Calculated properties

AuCrF$_7$ (P-1, no. 2) by r²SCAN+U+rVV10 -> unit-cell volume (18 atoms) 231.5 Å³
InGaPSb (P3m1) by PBE -> volume of the conventional unit cell 114.4 Å³, number of formula units Z 1, volume per atom 28.61 Å³